Formula	Symmetry	Method	Result	lab value
Y3Sn7	Cmmm	r²SCAN	E above hull 37 meV per atom; cohesive energy Ec 4.06 eV atom⁻¹; D(EF) 0.33 per eV per atom; band value of the electronic specific heat coefficient 7.8 mJ/(mol K²); volumetric mass density 6.97 g/cc; formation energy with SOC -0.540 eV atom⁻¹	-
Ti9Cr4Fe	#194	r²SCAN	E above hull 85 meV per atom; cohesive energy Ec 4.29 eV atom⁻¹; D(EF) 1.02 per eV per atom; band value of the electronic specific heat coefficient 33.9 mJ/(mol K²); volumetric mass density 5.22 g/cc	-
Nb4VNi4P4	#87	r²SCAN	E above hull 0.0 meV per atom; cohesive energy Ec 5.73 eV atom⁻¹; D(EF) 0.45 per eV per atom; band value of the electronic specific heat coefficient 13.9 mJ/(mol K²); volumetric mass density 7.70 g/cc	-
V2C	Pbcn	r²SCAN	E above hull 9 meV per atom; cohesive energy Ec 6.22 eV atom⁻¹; D(EF) 0.46 per eV per atom; band value of the electronic specific heat coefficient 3.27 mJ/(mol K²); volumetric mass density 5.84 g/cc	V2C (hexagonal, P63/mmc): density = 5.75 g/cm³ (theoretical); VC0.5 (alloy, orthorhombic, Pbcn): Sommerfeld coefficient = 2.27 mJ/(mol K²)
Pt2Zn3	#43	r²SCAN	E above hull 68 meV per atom; cohesive energy Ec 3.65 eV atom⁻¹; D(EF) 0.28 per eV per atom; band value of the electronic specific heat coefficient 3.30 mJ/(mol K²); volumetric mass density 13.63 g/cc; formation energy with SOC -0.468 eV atom⁻¹	-
Ti2IrPt5	Pbam	r²SCAN	E above hull 1 meV per atom; cohesive energy Ec 6.51 eV atom⁻¹; D(EF) 0.44 per eV per atom; band value of the electronic specific heat coefficient 8.32 mJ/(mol K²); volumetric mass density 17.59 g/cc; formation energy with SOC -0.881 eV atom⁻¹	-
SrMgNiGa	#160	r²SCAN	E above hull 113 meV per atom; cohesive energy Ec 2.99 eV atom⁻¹; D(EF) 0.51 per eV per atom; band value of the electronic specific heat coefficient 4.76 mJ/(mol K²); volumetric mass density 4.29 g/cc	-
TiVGa	P4/nmm	r²SCAN	E above hull 99 meV per atom; cohesive energy Ec 4.38 eV atom⁻¹; D(EF) 0.65 per eV per atom; band value of the electronic specific heat coefficient 4.56 mJ/(mol K²); volumetric mass density 6.24 g/cc	-
La2SnSe5	#55	r²SCAN+rVV10	E above hull 0.0 meV per atom; cohesive energy Ec 4.85 eV atom⁻¹; D(EF) 0.05 per eV per atom; band value of the electronic specific heat coefficient 0.88 mJ/(mol K²); volumetric mass density 6.44 g/cc; formation energy with SOC -1.665 eV atom⁻¹	La2SnSe5 (tetragonal): density = 6.23 g/cm³
Sc6IrAu5	#65	r²SCAN	E above hull 19 meV per atom; cohesive energy Ec 4.92 eV atom⁻¹; D(EF) 0.58 per eV per atom; band value of the electronic specific heat coefficient 16.6 mJ/(mol K²); volumetric mass density 10.59 g/cc; formation energy with SOC -0.913 eV atom⁻¹	-
SrIrSn2Ge	#107	r²SCAN	E above hull 9 meV per atom; cohesive energy Ec 4.41 eV atom⁻¹; D(EF) 0.38 per eV per atom; band value of the electronic specific heat coefficient 4.50 mJ/(mol K²); volumetric mass density 8.20 g/cc; formation energy with SOC -0.534 eV atom⁻¹	-
CoFeRhS4	P4122	r²SCAN	E above hull 30 meV per atom; cohesive energy Ec 4.36 eV atom⁻¹; D(EF) 0.11 per eV per atom; band value of the electronic specific heat coefficient 1.82 mJ/(mol K²); volumetric mass density 4.83 g/cc	-
FeMo2Te4	P1	r²SCAN+rVV10	E above hull 64 meV per atom; cohesive energy Ec 4.05 eV atom⁻¹; D(EF) 0.15 per eV per atom; band value of the electronic specific heat coefficient 2.52 mJ/(mol K²); volumetric mass density 7.21 g/cc; formation energy with SOC -0.194 eV atom⁻¹	-
Y2Zr4In3N3	#15	r²SCAN	E above hull 23 meV per atom; cohesive energy Ec 5.62 eV atom⁻¹; D(EF) 0.30 per eV per atom; band value of the electronic specific heat coefficient 8.4 mJ/(mol K²); volumetric mass density 6.93 g/cc	-
VSnSb	#70	r²SCAN	E above hull 138 meV per atom; cohesive energy Ec 3.54 eV atom⁻¹; D(EF) 0.43 per eV per atom; band value of the electronic specific heat coefficient 3.06 mJ/(mol K²); volumetric mass density 7.92 g/cc; formation energy with SOC -0.042 eV atom⁻¹	-
Sc2Pd	Pnma	r²SCAN	E above hull 16 meV per atom; cohesive energy Ec 4.70 eV atom⁻¹; D(EF) 1.07 per eV per atom; band value of the electronic specific heat coefficient 7.59 mJ/(mol K²); volumetric mass density 5.31 g/cc	-
Y5Te	#8	r²SCAN	E above hull 116 meV per atom; cohesive energy Ec 4.22 eV atom⁻¹; D(EF) 0.66 per eV per atom; band value of the electronic specific heat coefficient 9.30 mJ/(mol K²); volumetric mass density 4.90 g/cc; formation energy with SOC -0.408 eV atom⁻¹	-
Ca5Pt4Au	P4/mmm	r²SCAN	E above hull 34 meV per atom; cohesive energy Ec 4.58 eV atom⁻¹; D(EF) 0.19 per eV per atom; band value of the electronic specific heat coefficient 4.5 mJ/(mol K²); volumetric mass density 9.15 g/cc; formation energy with SOC -0.864 eV atom⁻¹	-
FeRuRh3	P21/m	r²SCAN	E above hull 77 meV per atom; cohesive energy Ec 5.48 eV atom⁻¹; D(EF) 0.92 per eV per atom; band value of the electronic specific heat coefficient 10.80 mJ/(mol K²); volumetric mass density 11.49 g/cc	-
ScNi2Si2	#129	r²SCAN	E above hull 0.0 meV per atom; cohesive energy Ec 5.34 eV atom⁻¹; D(EF) 0.51 per eV per atom; band value of the electronic specific heat coefficient 6.00 mJ/(mol K²); volumetric mass density 5.34 g/cc	-
Y8IrAg2	#12	r²SCAN	E above hull 35 meV per atom; cohesive energy Ec 4.47 eV atom⁻¹; D(EF) 0.65 per eV per atom; band value of the electronic specific heat coefficient 16.7 mJ/(mol K²); volumetric mass density 6.22 g/cc; formation energy with SOC -0.303 eV atom⁻¹	-
La2AuAl3	Fmmm	r²SCAN	E above hull 48 meV per atom; cohesive energy Ec 4.31 eV atom⁻¹; D(EF) 0.71 per eV per atom; band value of the electronic specific heat coefficient 9.96 mJ/(mol K²); volumetric mass density 6.18 g/cc; formation energy with SOC -0.646 eV atom⁻¹	-
La2CuGe3	#187	r²SCAN	E above hull 72 meV per atom; cohesive energy Ec 4.65 eV atom⁻¹; D(EF) 0.37 per eV per atom; band value of the electronic specific heat coefficient 5.22 mJ/(mol K²); volumetric mass density 6.75 g/cc	-
ZrCoCuAl	#216	r²SCAN	E above hull 51 meV per atom; cohesive energy Ec 4.88 eV atom⁻¹; D(EF) 0.31 per eV per atom; band value of the electronic specific heat coefficient 2.92 mJ/(mol K²); volumetric mass density 6.82 g/cc	-
La3Ru2Ga7	#65	r²SCAN	E above hull 98 meV per atom; cohesive energy Ec 4.27 eV atom⁻¹; D(EF) 0.51 per eV per atom; band value of the electronic specific heat coefficient 14.4 mJ/(mol K²); volumetric mass density 7.06 g/cc	-
BaIrGa2	#194	r²SCAN	E above hull 37 meV per atom; cohesive energy Ec 4.29 eV atom⁻¹; D(EF) 0.72 per eV per atom; band value of the electronic specific heat coefficient 6.76 mJ/(mol K²); volumetric mass density 8.24 g/cc; formation energy with SOC -0.578 eV atom⁻¹	-
K2TlMnI6	#1	r²SCAN+U+rVV10	E above hull 70 meV per atom; D(EF) 0.17 per eV per atom; band value of the electronic specific heat coefficient 4.1 mJ/(mol K²); volumetric mass density 4.58 g/cc; formation energy with SOC -0.995 eV atom⁻¹	-
Eu2Mo3O10(SeO3)2·H2O	P21/m	r²SCAN	E above hull 0.0 meV per atom; cohesive energy Ec 5.00 eV atom⁻¹; D(EF) 0.15 per eV per atom; band value of the electronic specific heat coefficient 9.1 mJ/(mol K²); volumetric mass density 4.84 g/cc	-
In2AsSe	#123	r²SCAN	E above hull 122 meV per atom; cohesive energy Ec 2.96 eV atom⁻¹; D(EF) 0.22 per eV per atom; band value of the electronic specific heat coefficient 2.04 mJ/(mol K²); volumetric mass density 6.71 g/cc	-
V4CuAuC2	#187	r²SCAN	E above hull 95 meV per atom; cohesive energy Ec 5.50 eV atom⁻¹; D(EF) 0.71 per eV per atom; band value of the electronic specific heat coefficient 13.28 mJ/(mol K²); volumetric mass density 8.55 g/cc; formation energy with SOC -0.357 eV atom⁻¹	-
NiV2S4	#227	r²SCAN	E above hull 35 meV per atom; cohesive energy Ec 4.68 eV atom⁻¹; D(EF) 0.80 per eV per atom; band value of the electronic specific heat coefficient 13.23 mJ/(mol K²); volumetric mass density 4.11 g/cc	-
CrMnInC	#164	r²SCAN	E above hull 12 meV per atom; cohesive energy Ec 4.22 eV atom⁻¹; D(EF) 0.29 per eV per atom; band value of the electronic specific heat coefficient 2.80 mJ/(mol K²); volumetric mass density 7.26 g/cc	-